DFT results

Mg2CdO3 in C2/c by r2SCAN meta-GGA => volume 11 Å^3/atom